Computed values

Calculations on iridium at the niobium position in La3NbO7 in Cmcm (1-in-4 replacement) with r2SCAN meta-GGA yield a ΔE_sub of 7.98 eV.
Calculations on Sc4C2Sb in Cmcm with r2SCAN meta-GGA yield a magnetic moment of 0.00 μ_B/atom.
With G₀W₀@r²SCAN, with spin-orbit coupling where it matters, averaged at 300 K, over all directions, we obtain for NaNbS2 in P6_3/mmc a G0W0 avg. electron mass m* of 0.67 m_0.
With r2SCAN meta-GGA, we obtain for La3MoC3 in Cmcm a ΔEf of -0.25 eV per atom.
Calculations on SrZn2As2 in I4/mmm with r2SCAN meta-GGA yield a number of 3d electrons per zinc atom in filled states of 10, an occupied Zn 3d band centre relative to the VBM of -7.72 eV, a number of 4s electrons per arsenic atom in filled states of 1.8, an occupied As 4s band centre relative to the VBM of -11.02 eV, a number of 4p electrons per arsenic atom in filled states of 4.7 and an occupied As 4p band centre relative to the VBM of -2.96 eV.
Calculations on ScNiIrSn in F-43m with r2SCAN meta-GGA yield a N(EF) including spin-orbit coupling of 0.41 per eV per atom.
Calculations on SnF3(100) grown on tetragonal GeO2(100), fit 2 with r²SCAN+rVV10 yield an interfacial work of separation of 0.581 J/m2, a shortest distance across the interface of 1.98 angstrom and an interface dipole of -0.223 eV.
With r²SCAN+U, we obtain for CrTa3(PO4)6 in R3 a ΔEf of -2.76 eV per atom.